DFT results

Within r2SCAN, Nd2AlO3N (space group I4mm) is found to have a mean longitudinal optical phonon energy of 68 meV.